DFT results

Q: What does r²SCAN give for cubic Sr3Ir4Ga4 (space group I-43m, No. 217)?
A: The energy above the convex hull is 1 meV/atom, the cohesive energy per atom is 4.74 eV per atom, the total density of states (TDOS) at E_F is 0.50 per eV per atom, the bare electronic specific heat coefficient γ is 13.0 mJ/(mol K²), the ρ is 9.35 g/cm3 and the formation energy per atom including spin-orbit coupling is -0.625 eV per atom.

Q: What does r²SCAN give for rhombohedral ScIn3S6 (space group R3, No. 146)?
A: The vibrational entropy at 50 K is 33 J/(mol K), the vibrational entropy at 100 K is 101 J/(mol K), the vibrational entropy at 200 K is 224 J/(mol K), the vibrational entropy at 298 K is 311 J/(mol K), the vibrational entropy at 600 K is 478 J/(mol K) and the vibrational entropy at 1000 K is 603 J/(mol K).

Task: estimate the r2SCAN+rVV10 result for Ba6HgTe3I2 (space group C2/m).
Answer: energy above the convex hull 23 meV/atom, cohesive energy per atom 3.73 eV per atom, total density of states (TDOS) at E_F 0.37 per eV per atom, bare electronic specific heat coefficient γ 10.4 mJ/(mol K²), ρ 5.35 g/cm3 and formation energy per atom including spin-orbit coupling -1.689 eV per atom

Q: What does r²SCAN give for Sr2Al3Ge (space group R-3m)?
A: The energy above the convex hull is 109 meV/atom, the cohesive energy per atom is 3.39 eV per atom, the total density of states (TDOS) at E_F is 0.41 per eV per atom, the bare electronic specific heat coefficient γ is 5.82 mJ/(mol K²) and the ρ is 3.97 g/cm3.

Task: estimate the r²SCAN result for hexagonal Ti4AuSnN2 (space group P-6m2, No. 187).
Answer: energy above the convex hull 25 meV/atom, cohesive energy per atom 5.56 eV per atom, total density of states (TDOS) at E_F 0.49 per eV per atom, bare electronic specific heat coefficient γ 9.28 mJ/(mol K²), ρ 8.05 g/cm3 and formation energy per atom including spin-orbit coupling -1.197 eV per atom

Task: estimate the PBEsol+DMFT at 600 K with a fixed double counting result for Zr4MoC4 (space group I4/m).
Answer: magnetic-ion share of the DMFT DOS at the gap edge where that share is smaller (0 if gapless or if a wide band sets the gap) 0.00 % and electronic heat capacity coefficient by DMFT 9.72 mJ/(mol K²)

Task: estimate the PBEsol+DMFT result for cubic TiV2Ru (space group F-43m, No. 216) (under 9 GPa).
Answer: Sommerfeld coefficient γ 14.040 mJ/(mol K²)

Task: estimate the PBEsol+DMFT result for orthorhombic VWIr2 (space group Imma, No. 74).
Answer: Sommerfeld coefficient γ 5.984 mJ/(mol K²)

Q: What does PBEsol+DMFT give for NbAu2 (space group Cmmm)?
A: The Sommerfeld coefficient γ is 2.382 mJ/(mol K²).

Task: estimate the r²SCAN result for orthorhombic SrRhO3 (space group Cmcm, No. 63).
Answer: energy above the convex hull 0.0 meV/atom, cohesive energy per atom 5.00 eV per atom, total density of states (TDOS) at E_F 0.27 per eV per atom, bare electronic specific heat coefficient γ 3.25 mJ/(mol K²) and ρ 6.55 g/cm3

Q: What does r²SCAN give for monoclinic HfZr2Fe4As4 (space group Pm, No. 6)?
A: The energy above the convex hull is 95 meV/atom, the cohesive energy per atom is 4.98 eV per atom, the total density of states (TDOS) at E_F is 0.28 per eV per atom, the bare electronic specific heat coefficient γ is 7.3 mJ/(mol K²), the ρ is 7.96 g/cm3 and the formation energy per atom including spin-orbit coupling is -0.624 eV per atom.

Q: What does r2SCAN+rVV10 give for hexagonal BiNb3Te3 (space group P6_3/m, No. 176)?
A: The energy above the convex hull is 54 meV/atom, the cohesive energy per atom is 4.72 eV per atom, the total density of states (TDOS) at E_F is 0.36 per eV per atom, the bare electronic specific heat coefficient γ is 6.02 mJ/(mol K²), the ρ is 7.84 g/cm3 and the formation energy per atom including spin-orbit coupling is -0.383 eV per atom.

Task: estimate the r2SCAN+U result for Ba4CaMn2MoO12 (space group R3m).
Answer: vibrational entropy at 50 K 52 J/(mol K), vibrational entropy at 100 K 152 J/(mol K), vibrational entropy at 200 K 334 J/(mol K), vibrational entropy at 298 K 480 J/(mol K), vibrational entropy at 600 K 786 J/(mol K) and vibrational entropy at 1000 K 1030 J/(mol K)

Task: estimate the harmonic phonons in HSE06 (as a correction to r2SCAN's) result for LiSbO3 (space group Pnna).
Answer: S_vib (298 K, HSE06) 82.0 J/(mol K), heat capacity at 298 K in the harmonic approximation (HSE06) 90.0 J/(mol K), HSE06 ratio of the top to the bottom of the first phonon gap (1 if gapless) 1, maximum HSE06 phonon frequency at Γ (no NAC) 803 cm-1, HSE06 most negative phonon frequency (0 if no imaginary modes) 0 cm-1 and lowest HSE06 optical phonon frequency at Γ (negative if imaginary) 79 cm-1

Task: estimate the r²SCAN result for orthorhombic CaPtInGa (space group Cmc2_1, No. 36).
Answer: energy above the convex hull 22 meV/atom, cohesive energy per atom 4.07 eV per atom, total density of states (TDOS) at E_F 0.40 per eV per atom, bare electronic specific heat coefficient γ 3.80 mJ/(mol K²), ρ 8.36 g/cm3 and formation energy per atom including spin-orbit coupling -0.807 eV per atom

Q: What does r2SCAN+rVV10 give for tetragonal ScSbTe (space group I4/mmm, No. 139)?
A: The energy above the convex hull is 83 meV/atom, the cohesive energy per atom is 4.14 eV per atom, the total density of states (TDOS) at E_F is 0.11 per eV per atom, the bare electronic specific heat coefficient γ is 0.78 mJ/(mol K²), the ρ is 6.41 g/cm3 and the formation energy per atom including spin-orbit coupling is -0.966 eV per atom.